Computed values

crystal & space group & method & result \\
\hline
Ir1 Re3 & P6$_{3}$/mmc & r²SCAN & volume of the conventional unit cell (Z = 2) 116.0 Å³ \\
manganese(II) niobate & P4$_{2}$/mnm & GGA-PBEsol & volume of the conventional unit cell (Z = 2) 206.4 Å³ \\
Co2 Ni1 Pt3 & C2/m & GGA-PBEsol & volume of the conventional unit cell 156.5 Å³; number of atoms in the cell 12 \\
MoNb & Fd-3m & TM & volume of the conventional unit cell 264.3 Å³; number of formula units Z 8 \\
Al1 Ir1 Ti2 & P4/mmm & GGA-PBEsol & volume of the conventional unit cell (4 atoms) 60.60 Å³; volume per atom 15.15 Å³ \\
CaSrSc4O8 & P-31m & HSE & volume of the conventional unit cell 229.5 Å³; number of atoms in the cell 14; volume per atom 16.39 Å³ \\
Al3 Mo2 & I4/mmm & r²SCAN & volume of the conventional unit cell 152.6 Å³; number of atoms in the cell 10 \\
Mg2CoRhNi4C2 & I4/mmm & GGA-PBEsol & volume of the conventional unit cell (Z = 2) 220.8 Å³ \\
WNb3S7Te & Pm & r²SCAN+rVV10 & volume of the conventional unit cell (Z = 1) 243.9 Å³ \\
Al5 Co4 Zr1 & P4/mmm & OFR2 & volume of the conventional unit cell (10 atoms) 126.1 Å³ \\
Ge1 Ni3 Pt1 Si3 & Pm & PET-OMat-S (machine-learned potential) & volume of the conventional unit cell (Z = 1) 106.8 Å³; volume per atom 13.35 Å³ \\
WMoSe4 & Cm & PBE+D3(BJ) & volume of the conventional unit cell 236.8 Å³; number of formula units Z 2 \\
scandium monosilicide & P2$_{1}$/m & r²SCAN & volume of the conventional unit cell 72.55 Å³; number of formula units Z 2 \\
In2AlGaSSe3 & P3m1 & PBE+D3(BJ) & volume of the conventional unit cell 208.2 Å³; number of formula units Z 1 \\
Cl6 K2 Pu1 & C2/m & r²SCAN+rVV10 & volume of the conventional unit cell (18 atoms) 525.4 Å³; volume per atom 29.19 Å³ \\
chalcopyrite cadmium germanium diarsenide & - & WC & volume of the conventional unit cell (16 atoms) 410.2 Å³ \\
B20 PtAl & P213 & r²SCAN-L & volume of the conventional unit cell 117.4 Å³; number of formula units Z 4 \\
O8 Sn1 Ti3 & P$\bar{4}$3m & rigid-ion Morse (force field) & volume of the conventional unit cell 124.4 Å³; number of atoms in the cell 12 \\
Ga3 In1 P1 Sb3 & Cm & MACE-MPA-0 (machine-learned potential) & volume of the conventional unit cell 378.3 Å³; number of formula units Z 2 \\
C3 V4 & C2/m & vdW-DF3-opt1 & volume of the conventional unit cell 137.2 Å³; number of formula units Z 2 \\
Ge1 O6 Zr2 & C2 & GGA-PBE & volume of the conventional unit cell (18 atoms) 384.3 Å³; volume per atom 21.35 Å³ \\
HfNi2Si2 & I4/mmm & revTPSS & volume of the conventional unit cell 131.8 Å³; number of atoms in the cell 10; volume per atom 13.18 Å³ \\
Ba3ZrTi2Se9 & P4mm & GGA-PBEsol & volume of the conventional unit cell 390.8 Å³; number of atoms in the cell 15 \\
chromium(III) nitride & P6$_{3}$/mmc & PET-OMat-S (machine-learned potential) & volume of the conventional unit cell 64.76 Å³; number of formula units Z 4 \\